- RaRh2O6 [P-31m]: hybrid DFT (HSE06) calculated direct band gap 1.50 eV
- ordered ScSe0.25S0.75 [Cmmm, No. 65]: DFT (r2SCAN) ΔHf -2.0 eV atom⁻¹
- NiSnGe [Pnma]: DFT (r2SCAN) ΔHf -0.1 eV atom⁻¹
- Sr2BeSiF2 [P63/mmc]: r2SCAN+rVV10 bulk modulus B0 67 GPa
- Mg3Rh3Ge [R-3m, No. 166]: DFT (r2SCAN) (remark: metallic, and in good metals electrons carry most of the heat) ratio of bulk to shear moduli (K/G) 1.82, vl 5.68 km s⁻¹, vt 3.20 km s⁻¹, average sound speed v_avg 3.56 km s⁻¹, characteristic Debye temperature Θ 421 K, lower limit of lattice thermal conductivity 1.1 W/m·K
- CsCl-type MnZn: DFT (r2SCAN) DOS at EF 0.38 per eV per atom
- Fm-3m Ca(110) on Fm-3m Ir(110), fit 2: r2SCAN+rVV10 work of separation (WoS) 3.67 J m-2, shortest interatomic distance across the interface 2.88 Å, CPD -2.14 eV
- film of W(110) on Ta-ended tungsten carbide-structured TaN(10−11): r2SCAN+rVV10 interfacial cleavage energy 5.33 J m-2, adhesion work (no more than twice the surface energy of the metal) 5.33 J m-2, contact angle θ 68.7 degrees, interlayer distance at the interface 2.24 Å